Computed values

According to r²SCAN, Nb2WCo9 [P4/mmm] has a DOS at E_F with SOC of 0.46 per eV per atom and a cohesive energy E_c including the spin-orbit interaction of 5.12 eV/atom. At the r²SCAN level, Gd9Bi5O5 [P4/n] shows a DOS at E_F with SOC of 0.30 per eV per atom. At the r²SCAN level, Cu4Au4Ga [I4/mmm] shows a DOS at E_F with SOC of 0.31 per eV per atom. According to r²SCAN, La3Mg4Sn4 [Immm] has a DOS at E_F with SOC of 0.40 per eV per atom.